Compound & Symmetry & Theory & Remark & Result \\
\hline
Ga$_{3}$N$_{2}$O$_{2}$F$_{11}$ & #14 & r2SCAN+rVV10 & - & volume of the unit cell (36 atoms) 433.8 Å³ \\
lithium niobite & #194 & PET-OMat-S+D3(BJ) (machine-learned potential) & - & unit cell volume (Z = 2) 76.09 Å³ \\
C$_{18}$H$_{10}$I$_{2}$N$_{2}$ & #14 & HSE06+D3 & - & volume of the unit cell 756.0 Å³; number of atoms in the cell 64 \\
Sn$_{2}$HfSiO$_{8}$ & #71 & DFT (PBEsol) & - & unit cell volume 268.7 Å³; number of atoms in the cell 24 \\
mawsonite (SnFe$_{2}$Cu$_{6}$S$_{8}$) & - & MACE-MPA-0 (machine-learned potential) & not the ground state & cell volume (Z = 1) 308.3 Å³ \\
Ru2B3 & P63/mmc & PET-MAD-S 1.6 (machine-learned potential) & - & unit cell volume 93.86 Å³; number of atoms in the cell 10; volume per atom 9.386 Å³ \\
Pb4Te3Se & R3m & PET-OMat-S (machine-learned potential) & - & volume of the conventional unit cell (hexagonal axes) 835.9 Å³; number of atoms in the cell 24 \\
GaIn$_{5}$Np$_{2}$ & #55 & r2SCAN meta-GGA & - & unit cell volume 389.8 Å³; number of formula units Z 2 \\
trigonal Rb$_2$KBr$_3$ & P$\bar{3}$m1, trigonal & WC & - & conventional cell volume 232.6 Å³; number of formula units Z 1; volume per atom 38.76 Å³ \\
AgYLaSc & #99 & DFT-LDA & - & conventional cell volume 98.16 Å³; number of atoms in the cell 4; volume per atom 24.54 Å³ \\
Bi$_{2}$KCsO$_{5}$ & #1 & WC & - & conventional cell volume 206.1 Å³; number of atoms in the cell 9 \\
zinc blende lithium fluoride & - & r2SCAN meta-GGA & - & volume of the unit cell 78.49 Å³; number of formula units Z 4; volume per atom 9.811 Å³ \\
In$_{2}$GaAs$_{2}$Bi & #8 & DFT (PBEsol) & - & unit cell volume 349.0 Å³; number of atoms in the cell 12 \\
SnZr$_{2}$SSe$_{5}$ & #8 & r2SCAN+D3(BJ) & - & unit cell volume 462.4 Å³; number of formula units Z 2 \\
Al$_{3}$In$_{4}$AgSr$_{2}$ & #115 & r2SCAN meta-GGA & - & unit cell volume (10 atoms) 252.0 Å³ \\
GaCo$_{3}$Sc$_{2}$ & #166 & r2SCAN meta-GGA & - & conventional cell volume (hexagonal axes) 249.9 Å³; number of atoms in the cell 18 \\
Ca3CrN4 & Pmn21 & HSE06 hybrid DFT & - & cell volume V 246.7 Å³; number of atoms in the cell 16; volume per atom 15.42 Å³ \\
aurous iodide & #138 & BLYP & it relaxed far from the starting structure & volume of the unit cell (8 atoms) 740.8 Å³ \\
FeMoSr & #129 & r2SCAN meta-GGA & - & volume of the unit cell 157.7 Å³; number of formula units Z 2 \\
ZnRb$_{2}$Po$_{2}$ & #72 & optB88-vdW & - & cell volume (Z = 4) 826.3 Å³ \\
nickel disilicide & #225 & DFT (PBEsol) & - & cell volume V 156.4 Å³; number of atoms in the cell 12; volume per atom 13.03 Å³ \\
yttrium trichloride & #176 & DFT (PBE) & doubtful: it relaxed to a cell whose proportions differ from the given one's by over 8% & conventional cell volume 206.2 Å³; number of formula units Z 2 \\
AlPd$_{4}$Si & #62 & r2SCAN meta-GGA & - & volume of the conventional unit cell (24 atoms) 349.7 Å³ \\
Pt2Ni8Ga & C2/m & DFT (PBEsol) & - & unit cell volume (Z = 2) 253.2 Å³ \\
IrCo & #141 & r2SCAN meta-GGA & - & cell volume (Z = 4) 101.0 Å³ \\
Zr$_{3}$HfSn$_{4}$S$_{12}$ & #6 & r2SCAN meta-GGA & - & volume of the unit cell 496.6 Å³; number of formula units Z 1 \\
Cs2BaBr4 & P-4 & r2SCAN+rVV10 & - & cell volume (28 atoms) 1080 Å³ \\
AuInSe & #67 & SevenNet-0 (machine-learned potential) & - & volume of the unit cell 404.3 Å³; number of atoms in the cell 12; volume per atom 33.69 Å³ \\
YLiOSe & #160 & r2SCAN meta-GGA & - & cell volume V (hexagonal axes, Z = 3) 210.1 Å³; volume per atom 17.51 Å³ \\
SrCaSbI & P4/mmm & PBE+D4 & - & cell volume V (Z = 1) 139.8 Å³ \\
CdHgSeTe & #160 & DFT-LDA & - & unit-cell volume (hexagonal axes) 361.4 Å³; number of atoms in the cell 12 \\
CoFe$_{3}$B$_{8}$ & #6 & r2SCAN meta-GGA & - & volume of the unit cell 85.32 Å³; number of formula units Z 1 \\